VCuS2 in P6_3/mmc | DFT (r2SCAN) | number of electrons in occupied 3d states per Cu atom 9.7 | VBM-referenced center of mass of the occupied Cu 3d partial DOS -2.62 eV | number of electrons in occupied 3d states per V atom 3.9 | VBM-referenced center of mass of the occupied V 3d partial DOS -2.29 eV | number of electrons in occupied 3p states per S atom 4.6 | VBM-referenced center of mass of the occupied S 3p partial DOS -4.29 eV
ZrCdGeO5 in C2/c | DFT (r2SCAN) (remark: without LO-TO splitting) | highest-frequency Γ mode without LO–TO splitting 860 cm^-1
BeKSb in P-6m2 | DFT (r2SCAN) | crystal density 3.375 g cm⁻³ | nearest-neighbor distance averaged over all atoms 2.838 Å | a-axis length 4.215 Å | c 5.432 Å | average distance from the Sb site to its 3 nearest neighbors 2.434 Å
In5Rh2Mg4 in P2/m | DFT (r2SCAN) | shear elastic modulus 20.2 GPa | E-modulus 54.3 GPa | Poisson's ratio 0.34 | crystal density 6.40 g cm⁻³ | bulk modulus (K) 57.8 GPa | A_U 1.0
RuScSi in P-62m | DFT (r2SCAN) | real part of the dielectric constant at a wavelength of 633 nm 7.1 | imaginary part of the dielectric function at 633 nm 25
(21-30)-oriented strontium oxychloride surface in P6_3mc, terminated by Cl over Cl (out of SrOCl), Cl, a half-occupied layer of Sr, Sr, 2 Cl, a half-occupied layer of Sr, SrO (out of SrOCl) and Cl, from the bulk band edges | r²SCAN+rVV10 | VBM depth below vacuum 6.64 eV
CuAgSbTe3 in P2_1/m | r²SCAN+rVV10 | number of electrons in occupied 4d states per Ag atom 9.8 | occupied Ag 4d band center relative to the Fermi level -4.52 eV | number of electrons in occupied 3d states per Cu atom 9.7 | occupied Cu 3d band center relative to the Fermi level -2.84 eV | number of electrons in occupied 5s states per Sb atom 1.9 | occupied Sb 5s band center relative to the Fermi level -9.02 eV
IrCoMn2Ti2Ge2 in P-4m2 | DFT (r2SCAN) | number of electrons in occupied 3d states per Ti atom 2.9 | occupied Ti 3d band center relative to the Fermi level -2.82 eV | number of electrons in occupied 3d states per Mn atom 6.2 | occupied Mn 3d band center relative to the Fermi level -1.56 eV | number of electrons in occupied 3d states per Co atom 8.0 | occupied Co 3d band center relative to the Fermi level -2.49 eV